DFT results

## lithium tetracyanoborate [P-43m, no. 215]
B3LYP results
cell volume (Z = 1): 168.1 Å³
volume per atom: 16.81 Å³

## CuVP2S6 [C2]
rev-vdW-DF2 results
cell volume: 377.6 Å³
number of atoms in the cell: 20

## Al7P3As4 [C2]
GGA-PBE results
cell volume (28 atoms): 625.7 Å³

## Y2PdCuAl4 [Amm2, no. 38]
PET-MAD-S 1.6 (machine-learned potential) results
cell volume (Z = 2): 296.8 Å³

## BiOsO4 [P2_1/c, no. 14]
HSE results
cell volume: 313.9 Å³
number of atoms in the cell: 24

## Sr4Ca2Se3Cl6 [C2/m, no. 12]
r2SCAN+rVV10 results
cell volume: 861.9 Å³
number of atoms in the cell: 30

## CuHf2V6O18 [P-1]
HSE results
cell volume (Z = 1): 344.8 Å³

## BaZn [Cmcm]
BEEF-vdW results
cell volume: 291.8 Å³
number of atoms in the cell: 8

## SbAuPdSn [P3m1, no. 156]
SevenNet-l3i5 (machine-learned potential) results
cell volume: 89.66 Å³
number of formula units Z: 1
volume per atom: 22.41 Å³

## Y3GaSe2 [C2/m]
GGA-PBEsol results
cell volume: 283.4 Å³
number of formula units Z: 2
volume per atom: 23.61 Å³

## rock-salt lanthanum nitride [Fm-3m, no. 225]
LDA results
cell volume: 142.2 Å³
number of formula units Z: 4

## Cs2AuH5 [I4mm, no. 107]
PBEsol+D3 results
cell volume (16 atoms): 344.5 Å³